DFT results

DFT (r2SCAN) predicts that Zn3Mg3Ca2Ge3 (P-62m) has an ε′(633 nm) of 16 and an imaginary part of the dielectric function at 633 nm of 13.
DFT (r2SCAN) gives Au2Cu3La2 (C2/m) an ε′(633 nm) of -8.6 and an imaginary part of the dielectric function at 633 nm of 13.
DFT (r2SCAN) gives Pt4PrB (P6/mmm) an ε′(633 nm) of -4.0 and an imaginary part of the dielectric function at 633 nm of 25.
DFT (r2SCAN) predicts that VYSi (P4/nmm) has an ε′(633 nm) of 4.2 and an imaginary part of the dielectric function at 633 nm of 22.
DFT (r2SCAN) gives ZnNi9Fe2 (P4/mmm) an ε′(633 nm) of -15 and an imaginary part of the dielectric function at 633 nm of 31.
DFT (r2SCAN) gives Pt3LaB (P4mm) an ε′(633 nm) of 3.3 and an imaginary part of the dielectric function at 633 nm of 35.
DFT (r2SCAN) gives Sn4In2Mg3 (C2/m) an ε′(633 nm) of -34 and an imaginary part of the dielectric function at 633 nm of 28.
DFT (r2SCAN) predicts that RhNiCaAs2 (P4/nmm) has an ε′(633 nm) of -0.99 and an imaginary part of the dielectric function at 633 nm of 19.
DFT (r2SCAN) predicts that D019 Co3Ti has an ε′(633 nm) of 15 and an imaginary part of the dielectric function at 633 nm of 36.
DFT (r2SCAN) predicts that ScO (Pmmn) has an ε′(633 nm) of -0.42 and an imaginary part of the dielectric function at 633 nm of 5.2.
DFT (r2SCAN) gives PdRh3Sc4 (R-3m) an ε′(633 nm) of -5.7 and an imaginary part of the dielectric function at 633 nm of 11.
DFT (r2SCAN) gives Ta4RuC2 (Cmcm) an ε′(633 nm) of 7.1 and an imaginary part of the dielectric function at 633 nm of 22.